Calculated properties

With EAM (force field), we obtain for orthorhombic FeCoPd2 in Cmmm a volume of the conventional unit cell (8 atoms) of 105.8 Å³ and a volume per atom of 13.23 Å³.